DFT results

SrPb4Te5 (I4/mmm)
functional: r2SCAN+rVV10
mass density: 7.41 g/cm³
decomposition energy (negative if stable): 7 meV per atom
atomization energy per atom: 3.48 eV atom⁻¹

ordered Ge0.75Si0.25 (P3m1)
functional: r2SCAN meta-GGA
mass density: 4.64 g/cm³
decomposition energy (negative if stable): 25 meV per atom
atomization energy per atom: 4.05 eV atom⁻¹

amorphous In2O3–Ga2O3 (95 mol% In2O3, 5 mol% Ga2O3)
functional: r2SCAN+rVV10
remark: a learned potential made the glass
ρ: 6.73 g/cm³

YAlGeO5 (C2/c)
functional: r2SCAN meta-GGA
mass density: 4.98 g/cm³